Calculated properties

Q: What does r²SCAN give for trigonal MgCdTe2 [No. 156]?
A: The band gap's slope at 300 K is -0.58 meV/K, the band gap's zero point shift is -71 meV, the band gap's shift at 300 K is -210 meV, the band gap's change from 0 to 300 K is -139 meV and the mean electronic permittivity is 6.00.

Task: estimate the r²SCAN result for InGa3As4 [P-43m].
Answer: band gap's slope at 300 K -0.31 meV/K, band gap's zero point shift -53 meV, band gap's shift at 300 K -114 meV, band gap's change from 0 to 300 K -61 meV and mean electronic permittivity 12.00